Computed values

| Formula | Functional | Remark | ε(0) |
|---|---|---|---|
| amorphous Ga72In15Sn13 oxide | r2SCAN | a learned potential made the glass | 12.744 |
| non-crystalline Y₀.₆₆Zr₀.₃₄O₁.₆₇ | r2SCAN | a learned potential made the glass | 20.7 |
| non-crystalline Ge₀.₀₆Si₀.₂₈Te₀.₁₉Se₀.₄₇ | r2SCAN | a learned potential made the glass | 7.346 |
| non-crystalline Si₀.₅₂B₀.₂₈Ge₀.₁₂Sr₀.₀₈O₁.₇₈ | r2SCAN | a learned potential made the glass | 4.853 |
| non-crystalline Hf₀.₉La₀.₁O₁.₉₅ | r2SCAN | a learned potential made the glass | 19.429 |
| non-crystalline Si₀.₆₇Al₀.₂₁Ge₀.₁₂O₁.₈₉₅ | r2SCAN | a learned potential made the glass | 4.554 |
| non-crystalline Zn₀.₆In₀.₂₄W₀.₁₆O₁.₄₄ | r2SCAN | a learned potential made the glass | 16.892 |
| non-crystalline Hf₀.₇₈Ba₀.₁₁Si₀.₁₁O₁.₈₉ | r2SCAN | a learned potential made the glass | 15.973 |
| non-crystalline SiBOxNy (Si:B = 59:41, O:N = 79:21) | r2SCAN | a learned potential made the glass | 4.323 |
| non-crystalline Sn₀.₇₁Zr₀.₂₉O₂ | r2SCAN | a learned potential made the glass | 15.570 |
| non-crystalline Al₀.₉₄Y₀.₀₆O₁.₅ | r2SCAN | a learned potential made the glass | 9.571 |
| non-crystalline HfZrSiOxNy (Hf:Zr:Si = 71:19:10, O:N = 68:32) | r2SCAN | a learned potential made the glass | 22.741 |